Computed values

- MgZrCu2 (P63/mmc): DFT (r2SCAN) average Bader charge of Mg 1.52 e, average Bader charge of Zr 1.37 e, average Bader charge of Cu -1.44 e
- tetragonal Cr2HoSi2 (I4/mmm, tetragonal): DFT (r2SCAN) average Bader charge of Ho 1.58 e, average Bader charge of Cr 0.44 e, average Bader charge of Si -1.23 e
- orthorhombic Ba7SbS5 (Cmcm, orthorhombic): r2SCAN+rVV10 average Bader charge of Ba 1.35 e, average Bader charge of Sb -1.90 e, average Bader charge of S -1.48 e
- tetragonal Sn4Rh3NiLa2 (P-4m2, tetragonal): DFT (r2SCAN) average Bader charge of La 1.60 e, average Bader charge of Ni -0.44 e, average Bader charge of Rh -1.10 e, average Bader charge of Sn 0.13 e
- orthorhombic Ca5Ba7 (Cmmm, orthorhombic): DFT (r2SCAN) average Bader charge of Ba 0.34 e, average Bader charge of Ca -0.48 e
- Zr3Te (P21/m): DFT (r2SCAN) average Bader charge of Zr 0.47 e, average Bader charge of Te -1.40 e
- tetragonal Tl2GeCl4 (I4/mmm, tetragonal): r2SCAN+rVV10 average Bader charge of Tl 0.78 e, average Bader charge of Ge 1.18 e, average Bader charge of Cl -0.69 e
- orthorhombic ZnCa2Sb2 (Pnma, orthorhombic): r2SCAN+rVV10 average Bader charge of Ca 1.40 e, average Bader charge of Zn 0.16 e, average Bader charge of Sb -1.48 e
- tetragonal In5CuPu (P4/mmm, tetragonal): DFT (r2SCAN) average Bader charge of Pu 1.04 e, average Bader charge of Cu -0.39 e, average Bader charge of In -0.13 e
- hexagonal PdHfGe (P-62m, hexagonal): DFT (r2SCAN) average Bader charge of Hf 1.68 e, average Bader charge of Pd -0.82 e, average Bader charge of Ge -0.86 e
- orthorhombic InPtBa2 (Amm2, orthorhombic): DFT (r2SCAN) average Bader charge of Ba 1.13 e, average Bader charge of Pt -1.62 e, average Bader charge of In -0.64 e
- orthorhombic RaXe5F22As2 (Fmmm, orthorhombic): DFT (r2SCAN) average Bader charge of Ra 1.85 e, average Bader charge of As 3.27 e, average Bader charge of Xe 1.26 e, average Bader charge of F -0.67 e